Simulation summary

Calculations on Na2BiPuS4 (P2/m) with r²SCAN yield a hull distance of 0.0 meV atom⁻¹, an energy of cohesion of 3.85 eV/atom, a mass density of 5.44 g cm⁻³ and a ΔE_f with SOC of -1.354 eV/atom.

With r2SCAN+U, we obtain for CaLaCrTiO6 (Pc) a hull distance of 2 meV atom⁻¹ and a mass density of 5.40 g cm⁻³.

With r2SCAN+rVV10, we obtain for GaPCl (R-3m) a hull distance of 36 meV atom⁻¹, an energy of cohesion of 3.43 eV/atom and a mass density of 3.19 g cm⁻³.

Calculations on CsCeCuS3 (Cmcm) with r2SCAN+rVV10 yield a hull distance of 0.0 meV atom⁻¹, an energy of cohesion of 4.71 eV/atom and a mass density of 4.55 g cm⁻³.

Calculations on Zn2Pd3O8 (C2/m) with r²SCAN yield a hull distance of 28 meV atom⁻¹, an energy of cohesion of 3.75 eV/atom and a mass density of 6.57 g cm⁻³.

With r2SCAN+rVV10, we obtain for Sr2P3 (P21/c) a hull distance of 28 meV atom⁻¹, an energy of cohesion of 3.98 eV/atom and a mass density of 3.63 g cm⁻³.

Calculations on CuSn(BO3)2 (P-1) with r²SCAN yield a hull distance of 47 meV atom⁻¹, an energy of cohesion of 5.64 eV/atom, a mass density of 5.15 g cm⁻³ and a ΔE_f with SOC of -1.975 eV/atom.

With r2SCAN+rVV10, we obtain for C15H18N2O (P-1) a hull distance of 150 meV atom⁻¹, an energy of cohesion of 4.84 eV/atom and a mass density of 1.31 g cm⁻³.

Calculations on CuCoSnS4 (Imma) with r²SCAN yield a hull distance of 3 meV atom⁻¹, an energy of cohesion of 3.88 eV/atom, a mass density of 4.92 g cm⁻³ and a ΔE_f with SOC of -0.488 eV/atom.

With r2SCAN+U, we obtain for NaCeMgCl6 (P-31c) a hull distance of 41 meV atom⁻¹ and a mass density of 2.74 g cm⁻³.

With r2SCAN+rVV10, we obtain for ordered Rb0.5K0.5I (R-3m) a hull distance of 1 meV atom⁻¹, an energy of cohesion of 2.87 eV/atom, a mass density of 3.43 g cm⁻³ and a ΔE_f with SOC of -1.687 eV/atom.

With r2SCAN+rVV10, we obtain for C13H18N2O (P21) a hull distance of 138 meV atom⁻¹, an energy of cohesion of 4.69 eV/atom and a mass density of 1.32 g cm⁻³.